DFT results

At the DFT (r2SCAN) level, BaMgO2 in No. 152 shows a hydrostatic piezoelectric strain constant of 0.0 pC/N, a max. piezoelectric shear coefficient d_shear of 16.4 pC/N and a highest piezoelectric coupling k² for thickness-shear vibration of 8.9 %.